First-principles data

Task: estimate the PET-OMat-S (machine-learned potential) result for PrFe2C2 (I4/mmm) (remark: without LO-TO splitting).
Answer: ω_max(Γ) 589 cm-1